Calculated properties

Compound	Space group	System	Method	Remark	Result
AgSbTeO6	P-31c	electrons	r2SCAN + SOC	The undoped crystal's own electrons and holes change the coefficient by 10 μV/K or more up to 10¹⁸ per cm³ at 600 K and up to 10¹⁹ at 900 K, and the second set's often at heavier doping and lower temperature too. Those values hang on the gap, and on giving electrons and holes the same relaxation time. r2SCAN usually makes a gap too narrow. HSE06 gives these bands a gap of 1.85 eV	Seebeck coefficient at 600 K (doping 1e+18 per cm³) -425 μV/K; Seebeck coefficient at 600 K (doping 1e+19 per cm³) -255 μV/K; Seebeck coefficient at 600 K (doping 1e+20 per cm³) -94 μV/K
C2H6N4NaO4P	C2/c	negative charge carriers (e⁻)	HSE06 + SOC	-	Seebeck coefficient at 600 K (doping 1e+18 per cm³) -659 μV/K; Seebeck coefficient at 600 K (doping 1e+19 per cm³) -461 μV/K; Seebeck coefficient at 600 K (doping 1e+20 per cm³) -265 μV/K; Seebeck coefficient at 600 K (doping 1e+21 per cm³) -87 μV/K
Zn2Ta2O7	C2/c	holes	r2SCAN + SOC	-	Seebeck coefficient at 600 K (doping 1e+18 per cm³) 783 μV/K; Seebeck coefficient at 600 K (doping 1e+19 per cm³) 585 μV/K; Seebeck coefficient at 600 K (doping 1e+20 per cm³) 387 μV/K; Seebeck coefficient at 600 K (doping 1e+21 per cm³) 198 μV/K
CaHfO3	R-3	negative charge carriers (e⁻)	r2SCAN + SOC	-	Seebeck coefficient at 600 K (doping 1e+18 per cm³) -732 μV/K; Seebeck coefficient at 600 K (doping 1e+19 per cm³) -536 μV/K; Seebeck coefficient at 600 K (doping 1e+20 per cm³) -353 μV/K; Seebeck coefficient at 600 K (doping 1e+21 per cm³) -208 μV/K
rocksalt PbTe	-	negative charge carriers (e⁻)	r2SCAN + SOC	The undoped crystal's own electrons and holes change the coefficient by 10 μV/K or more up to 10¹⁸ per cm³ at 300 K, up to 10¹⁹ at 600 K and up to 10¹⁹ at 900 K, and the second set's often at heavier doping and lower temperature too. Those values hang on the gap, and on giving electrons and holes the same relaxation time. r2SCAN usually makes a gap too narrow. HSE06 gives these bands a gap of 0.20 eV	Seebeck coefficient at 600 K (doping 1e+18 per cm³) -52 μV/K; Seebeck coefficient at 600 K (doping 1e+19 per cm³) -150 μV/K; Seebeck coefficient at 600 K (doping 1e+20 per cm³) -87 μV/K
AuBaSeTe2Y	Cmcm	holes	HSE06 + SOC	-	Seebeck coefficient at 600 K (doping 1e+18 per cm³) 471 μV/K; Seebeck coefficient at 600 K (doping 1e+19 per cm³) 279 μV/K; Seebeck coefficient at 600 K (doping 1e+20 per cm³) 130 μV/K; Seebeck coefficient at 600 K (doping 1e+21 per cm³) 47 μV/K
orthorhombic LaS2	-	negative charge carriers (e⁻)	r2SCAN + SOC	The undoped crystal's own electrons and holes change the coefficient by 10 μV/K or more up to 10¹⁸ per cm³ at 900 K, and the second set's often at heavier doping and lower temperature too. Those values hang on the gap, and on giving electrons and holes the same relaxation time. r2SCAN usually makes a gap too narrow. HSE06 gives these bands a gap of 1.30 eV	Seebeck coefficient at 600 K (doping 1e+18 per cm³) -479 μV/K; Seebeck coefficient at 600 K (doping 1e+19 per cm³) -284 μV/K; Seebeck coefficient at 600 K (doping 1e+20 per cm³) -112 μV/K
ScInF6	R-3	electrons	HSE06 + SOC	-	Seebeck coefficient at 600 K (doping 1e+18 per cm³) -535 μV/K; Seebeck coefficient at 600 K (doping 1e+19 per cm³) -338 μV/K; Seebeck coefficient at 600 K (doping 1e+20 per cm³) -157 μV/K; Seebeck coefficient at 600 K (doping 1e+21 per cm³) -67 μV/K
ordered SrTe0.8Se0.2	I4/mmm	holes	HSE06 + SOC	-	Seebeck coefficient at 600 K (doping 1e+18 per cm³) 532 μV/K; Seebeck coefficient at 600 K (doping 1e+19 per cm³) 337 μV/K; Seebeck coefficient at 600 K (doping 1e+20 per cm³) 158 μV/K; Seebeck coefficient at 600 K (doping 1e+21 per cm³) 51 μV/K
LiO8Ta3	C2/c	negative charge carriers (e⁻)	HSE06 + SOC	-	Seebeck coefficient at 600 K (doping 1e+18 per cm³) -678 μV/K; Seebeck coefficient at 600 K (doping 1e+19 per cm³) -480 μV/K; Seebeck coefficient at 600 K (doping 1e+20 per cm³) -284 μV/K; Seebeck coefficient at 600 K (doping 1e+21 per cm³) -104 μV/K
CuNbO3	P2_1/c	negative charge carriers (e⁻)	r2SCAN + SOC	The undoped crystal's own electrons and holes change the coefficient by 10 μV/K or more up to 10¹⁸ per cm³ at 600 K and up to 10¹⁹ at 900 K, and the second set's often at heavier doping and lower temperature too. Those values hang on the gap, and on giving electrons and holes the same relaxation time. r2SCAN usually makes a gap too narrow. HSE06 gives these bands a gap of 1.80 eV	Seebeck coefficient at 600 K (doping 1e+18 per cm³) -663 μV/K; Seebeck coefficient at 600 K (doping 1e+19 per cm³) -483 μV/K; Seebeck coefficient at 600 K (doping 1e+20 per cm³) -293 μV/K; Seebeck coefficient at 600 K (doping 1e+21 per cm³) -140 μV/K
B1 PSc	-	negative charge carriers (e⁻)	HSE06 + SOC	-	Seebeck coefficient at 600 K (doping 1e+18 per cm³) -9 μV/K; Seebeck coefficient at 600 K (doping 1e+19 per cm³) -9 μV/K; Seebeck coefficient at 600 K (doping 1e+20 per cm³) -10 μV/K; Seebeck coefficient at 600 K (doping 1e+21 per cm³) -15 μV/K
Bi2O9SrTa2	Cmc2_1	negative charge carriers (e⁻)	r2SCAN + SOC	-	Seebeck coefficient at 600 K (doping 1e+18 per cm³) -632 μV/K; Seebeck coefficient at 600 K (doping 1e+19 per cm³) -435 μV/K; Seebeck coefficient at 600 K (doping 1e+20 per cm³) -243 μV/K; Seebeck coefficient at 600 K (doping 1e+21 per cm³) -91 μV/K
AsBaFZn	P4/nmm	holes	r2SCAN + SOC	The undoped crystal's own electrons and holes change the coefficient by 10 μV/K or more up to 10¹⁸ per cm³ at 600 K and up to 10¹⁹ at 900 K, and the second set's often at heavier doping and lower temperature too. Those values, of which some even have their sign reversed, hang on the gap, and on giving electrons and holes the same relaxation time. r2SCAN usually makes a gap too narrow. HSE06 gives these bands a gap of 0.91 eV	Seebeck coefficient at 600 K (doping 1e+18 per cm³) 323 μV/K; Seebeck coefficient at 600 K (doping 1e+19 per cm³) 403 μV/K; Seebeck coefficient at 600 K (doping 1e+20 per cm³) 222 μV/K; Seebeck coefficient at 600 K (doping 1e+21 per cm³) 80 μV/K
KO2Sb	C2/c	negative charge carriers (e⁻)	r2SCAN + SOC	-	Seebeck coefficient at 600 K (doping 1e+18 per cm³) -530 μV/K; Seebeck coefficient at 600 K (doping 1e+19 per cm³) -333 μV/K; Seebeck coefficient at 600 K (doping 1e+20 per cm³) -151 μV/K; Seebeck coefficient at 600 K (doping 1e+21 per cm³) -41 μV/K
GeKNO	Pca2_1	holes	r2SCAN + SOC	-	Seebeck coefficient at 600 K (doping 1e+18 per cm³) 762 μV/K; Seebeck coefficient at 600 K (doping 1e+19 per cm³) 564 μV/K; Seebeck coefficient at 600 K (doping 1e+20 per cm³) 368 μV/K; Seebeck coefficient at 600 K (doping 1e+21 per cm³) 183 μV/K
jeremejevite Al6B5F3O15	-	negative charge carriers (e⁻)	HSE06 + SOC	-	Seebeck coefficient at 600 K (doping 1e+18 per cm³) -512 μV/K; Seebeck coefficient at 600 K (doping 1e+19 per cm³) -316 μV/K; Seebeck coefficient at 600 K (doping 1e+20 per cm³) -138 μV/K
BaGaO7YZn3	P6_3mc	negative charge carriers (e⁻)	r2SCAN + SOC	-	Seebeck coefficient at 600 K (doping 1e+18 per cm³) -443 μV/K; Seebeck coefficient at 600 K (doping 1e+19 per cm³) -250 μV/K; Seebeck coefficient at 600 K (doping 1e+20 per cm³) -91 μV/K
N2SiSr	P2_1/c	holes	r2SCAN + SOC	-	Seebeck coefficient at 600 K (doping 1e+18 per cm³) 684 μV/K; Seebeck coefficient at 600 K (doping 1e+19 per cm³) 487 μV/K; Seebeck coefficient at 600 K (doping 1e+20 per cm³) 294 μV/K; Seebeck coefficient at 600 K (doping 1e+21 per cm³) 134 μV/K
Bi2MgTe4	R-3m	negative charge carriers (e⁻)	HSE06 + SOC	-	Seebeck coefficient at 600 K (doping 1e+18 per cm³) -154 μV/K; Seebeck coefficient at 600 K (doping 1e+19 per cm³) -173 μV/K; Seebeck coefficient at 600 K (doping 1e+20 per cm³) -89 μV/K
AuCsH3N	C2/c	negative charge carriers (e⁻)	HSE06 + SOC	-	Seebeck coefficient at 600 K (doping 1e+18 per cm³) -621 μV/K; Seebeck coefficient at 600 K (doping 1e+19 per cm³) -423 μV/K; Seebeck coefficient at 600 K (doping 1e+20 per cm³) -231 μV/K; Seebeck coefficient at 600 K (doping 1e+21 per cm³) -69 μV/K
antiperovskite AlCSc3	Pm-3m	holes	HSE06 + SOC	-	Seebeck coefficient at 600 K (doping 1e+18 per cm³) -34 μV/K; Seebeck coefficient at 600 K (doping 1e+19 per cm³) -33 μV/K; Seebeck coefficient at 600 K (doping 1e+20 per cm³) -21 μV/K; Seebeck coefficient at 600 K (doping 1e+21 per cm³) 63 μV/K
AsInSe3	Cmc2_1	holes	HSE06 + SOC	-	Seebeck coefficient at 600 K (doping 1e+18 per cm³) 631 μV/K; Seebeck coefficient at 600 K (doping 1e+19 per cm³) 436 μV/K; Seebeck coefficient at 600 K (doping 1e+20 per cm³) 256 μV/K; Seebeck coefficient at 600 K (doping 1e+21 per cm³) 99 μV/K
C10H8AgN3O2	P2/c	holes	r2SCAN + SOC	The undoped crystal's own electrons and holes change the coefficient by 10 μV/K or more up to 10¹⁹ per cm³ at 900 K, and the second set's often at heavier doping and lower temperature too. Those values hang on the gap, and on giving electrons and holes the same relaxation time. r2SCAN usually makes a gap too narrow. HSE06 gives these bands a gap of 2.16 eV	Seebeck coefficient at 600 K (doping 1e+18 per cm³) 740 μV/K; Seebeck coefficient at 600 K (doping 1e+19 per cm³) 542 μV/K; Seebeck coefficient at 600 K (doping 1e+20 per cm³) 344 μV/K; Seebeck coefficient at 600 K (doping 1e+21 per cm³) 145 μV/K
kesterite Ag2Se4SiZn	-	holes	r2SCAN + SOC	-	Seebeck coefficient at 600 K (doping 1e+18 per cm³) 749 μV/K; Seebeck coefficient at 600 K (doping 1e+19 per cm³) 550 μV/K; Seebeck coefficient at 600 K (doping 1e+20 per cm³) 354 μV/K; Seebeck coefficient at 600 K (doping 1e+21 per cm³) 165 μV/K
O4Sn3	P2_1/c	negative charge carriers (e⁻)	HSE06 + SOC	-	Seebeck coefficient at 600 K (doping 1e+18 per cm³) -577 μV/K; Seebeck coefficient at 600 K (doping 1e+19 per cm³) -380 μV/K; Seebeck coefficient at 600 K (doping 1e+20 per cm³) -189 μV/K; Seebeck coefficient at 600 K (doping 1e+21 per cm³) -50 μV/K
ZnBeTe2	P-4m2	electrons	r2SCAN + SOC	-	Seebeck coefficient at 600 K (doping 1e+18 per cm³) -453 μV/K; Seebeck coefficient at 600 K (doping 1e+19 per cm³) -263 μV/K; Seebeck coefficient at 600 K (doping 1e+20 per cm³) -129 μV/K; Seebeck coefficient at 600 K (doping 1e+21 per cm³) -90 μV/K
Cd2GeP4Si	I-4	negative charge carriers (e⁻)	HSE06 + SOC	-	Seebeck coefficient at 600 K (doping 1e+18 per cm³) -604 μV/K; Seebeck coefficient at 600 K (doping 1e+19 per cm³) -407 μV/K; Seebeck coefficient at 600 K (doping 1e+20 per cm³) -223 μV/K; Seebeck coefficient at 600 K (doping 1e+21 per cm³) -82 μV/K
Ba3Ge6O12N2	P-3	holes	r2SCAN + SOC	-	Seebeck coefficient at 600 K (doping 1e+18 per cm³) 770 μV/K; Seebeck coefficient at 600 K (doping 1e+19 per cm³) 572 μV/K; Seebeck coefficient at 600 K (doping 1e+20 per cm³) 374 μV/K; Seebeck coefficient at 600 K (doping 1e+21 per cm³) 179 μV/K
ordered Ga0.25Al0.75N	P-43m	negative charge carriers (e⁻)	r2SCAN + SOC	-	Seebeck coefficient at 600 K (doping 1e+18 per cm³) -581 μV/K; Seebeck coefficient at 600 K (doping 1e+19 per cm³) -383 μV/K; Seebeck coefficient at 600 K (doping 1e+20 per cm³) -194 μV/K; Seebeck coefficient at 600 K (doping 1e+21 per cm³) -58 μV/K
LaAg5F8	I-4m2	electrons	HSE06 + SOC	-	Seebeck coefficient at 600 K (doping 1e+18 per cm³) -506 μV/K; Seebeck coefficient at 600 K (doping 1e+19 per cm³) -310 μV/K; Seebeck coefficient at 600 K (doping 1e+20 per cm³) -133 μV/K
NaCl-type SbY	-	holes	HSE06 + SOC	-	Seebeck coefficient at 600 K (doping 1e+18 per cm³) -16 μV/K; Seebeck coefficient at 600 K (doping 1e+19 per cm³) -16 μV/K; Seebeck coefficient at 600 K (doping 1e+20 per cm³) -15 μV/K; Seebeck coefficient at 600 K (doping 1e+21 per cm³) 11 μV/K